compound  space group  case  functional  remark  result
C12H16ClN5O2S  P-1  -  r2SCAN+rVV10  -  E above hull 244 meV per atom; cohesive energy 4.60 eV atom⁻¹; density ρ 1.51 g cm⁻³
MgAu14Zn  P4/mmm  -  r2SCAN meta-GGA  -  bulk resistivity times mean free path along the axis where the product is largest 10.7 ×10⁻¹⁶ Ω m²
Zr2Ru3Sb2  R3m  (01-15)-oriented surface, Zr-terminated, with Ru and Sb beneath, from the bulk band edges  r2SCAN meta-GGA  -  CBM depth below vacuum 2.54 eV
SrCo2Fe(PO4)3  Imma  at 600 K  r2SCAN+U  -  force from third-order IFCs as % of that from second-order IFCs at classical thermal displacements 19; four-phonon share of heat-carrying phonon scattering in per cent 12; wave-like tunneling share of κL in percent 26
Ag2HgGeS4  Pc  valence-band holes  r2SCAN + spin-orbit coupling  The undoped crystal's own electrons and holes change the coefficient by 10 μV/K or more up to 10¹⁹ per cm³ at 900 K, and the second set's often at heavier doping and lower temperature too. Those values hang on the gap, and on giving electrons and holes the same relaxation time. r2SCAN usually makes a gap too narrow. HSE06 gives these bands a gap of 1.54 eV  maximum S²σ/τ at room temperature 8.4 ×10¹⁰ W/(m K² s); maximum S²σ/τ at 600 K 21 ×10¹⁰ W/(m K² s); maximum S²σ/τ at 900 K 31 ×10¹⁰ W/(m K² s)
VCoPd6  P4/mmm  -  r2SCAN meta-GGA  metallic, and in good metals electrons carry most of the heat  ratio of bulk to shear moduli (K/G) 2.84; vl 4.99 km s⁻¹; speed of sound (transverse waves) 2.44 km s⁻¹; average acoustic velocity 2.74 km s⁻¹; Debye temperature 336 K; amorphous limit of the lattice thermal conductivity 0.93 W m-1 K-1
YScNi2  P4/mmm  -  r2SCAN meta-GGA  -  Sc–Ni nearest-neighbor distance 2.72 Å; Y–Ni nearest-neighbor distance 2.93 Å
DySBr  Pmmn  evaluated at temperature T = 300 K  r2SCAN+rVV10  -  50% quantile of the κL-weighted phonon frequency distribution 47 cm⁻¹; 90% quantile of the κL-weighted phonon frequency distribution 179 cm⁻¹
Li4PdHfO6  C2  -  r2SCAN + spin-orbit coupling  -  VB spin splitting 12 meV; energy separation of the spin-split conduction bands 6 meV
CaPaAsO2  I4mm  -  r2SCAN meta-GGA  -  effective mass of conduction electrons within the a–b plane 0.37 m0; electron effective mass along [001] 6.7 m0
CaZr2S4  Cmcm  -  r2SCAN meta-GGA  -  volume per atom 20.8 A^3/atom
KCuZnS2  Cmme  -  r2SCAN meta-GGA  -  principal component of the electric field gradient at the sulfur site 2.00 ×10²¹ V/m²; sulfur electric field gradient (EFG) asymmetry parameter 0.18; absolute value of eQV_zz/h at the sulfur nucleus 3.36 MHz; frequency of the uppermost S NQR line 1.69 MHz
HfZn3  Cmcm  -  r2SCAN meta-GGA  -  stiffness matrix element C44 41.3 GPa; stiffness matrix element C55 66.7 GPa; stiffness matrix element C66 36.3 GPa
Ca6As2N  P21/c  -  r2SCAN+rVV10  -  bulk resistivity times mean free path along the axis where the product is largest 669 ×10⁻¹⁶ Ω m²; spin polarization of the current 100 %
BaPb4Cl10  R-3m  -  r2SCAN+rVV10  -  volume per atom 28.9 A^3/atom
RbSnSbTe3  P21/m  -  r2SCAN+rVV10 shifted to the HSE06 gap  -  refractive index at 34° from [001] at a wavelength of 589 nm 3.79; real part of the refractive index for E ∥ b at 589 nm 4.62; real part of the refractive index at 589 nm with the electric field 54° off the a axis 4.35
Nb2PdAu  P4/mmm  -  r2SCAN meta-GGA  -  Nb 4d orbital occupancy per atom 4.3; mean energy of the filled niobium 4d states measured from the Fermi level -2.25 eV; Pd 4d orbital occupancy per atom 9.2; mean energy of the filled palladium 4d states measured from the Fermi level -3.65 eV; Au 5d orbital occupancy per atom 9.5; mean energy of the filled gold 5d states measured from the Fermi level -5.59 eV
YSc3O6  P21/m  Sc self-interstitial (Sc_i)  r2SCAN with HSE06 band edges  further charges may be stable  (+3/+2) CTL above the VBM 3.31 eV; (+3/+2) CTL below the CBM 0.96 eV
AuIrF6  P-1  -  GW (G0W0 from r2SCAN)  -  magnitude of the valence-band-edge exchange splitting 0.18 eV; spectral weight of the quasiparticle peak at the VBM 0.60; quasi-particle pole strength at the conduction band bottom 0.60
CeNiAs2  I4/mmm  -  r2SCAN meta-GGA  -  ΔHf -0.98 eV atom⁻¹
MnFeF4  P21/c  -  r2SCAN+U  -  theoretical minimum direct band gap 2.94 eV
α-quartz SiO2  P3221  C on Si's site next to interstitial Na  HSE06 hybrid DFT  the host may rearrange around C_Si–Na_i(-2); some electrons of C_Si–Na_i(-2) may be the host's own; C_Si–Na_i can rearrange into a lower defect  total magnetisation (charge state -2) 1 Bohr magnetons
HgZnSTe  I212121  -  HSE06 hybrid DFT  -  theoretical largest gap near EF 1.180 eV; theoretical gap between the highest occupied and lowest unoccupied levels 1.180 eV
InAl5As5Sb  Cm  +1.6% axial strain along [010] at fixed cross-section  GGA-PBEsol  -  E(ε) − E(0) 2.253 meV per atom; σ_uniaxial (tensile > 0) 1.825 GPa
TaH2  Fm-3m  (111) surface, ending in H over Ta  r2SCAN meta-GGA  -  workfunction 4.02 eV
Sr8Ru4WTeO24  P2/m  (001) surface  r2SCAN meta-GGA  -  surface ionisation energy 4.09 eV
Zn2AlO2N  Cmc21  N vacancy  DD-RSH-CAM  -  (+3/+1) CTL above the VBM 1.80 eV; (+3/+1) CTL below the CBM 2.61 eV
Co2OsGe4Te2  P21/c  (011)-oriented surface, spin polarization neglected  r2SCAN meta-GGA  -  surface energy 1.03 J m-2
MnCo5Ga4  R-3m  -  r2SCAN meta-GGA  -  bulk modulus B 181 GPa
CaCu2Al5  Immm  -  r2SCAN meta-GGA  -  N_3d(EF) of Ca in states/(eV·Ca atom) 0.21; N_3d(EF) of Cu in states/(eV·Cu atom) 0.062; N_3p(EF) of Al in states/(eV·Al atom) 0.24
Sr3AgPtO6  R-3c  -  r2SCAN meta-GGA  -  Ag-projected spin moment magnitude from a calculation with spin-orbit coupling 0.00 Bohr magnetons
Ti5Sn3 deposited on GaSb(001)  -  -  r2SCAN with HSE06 band edges  this method failed its lab check  electron injection barrier 0.54 eV; hole injection barrier 0.00 eV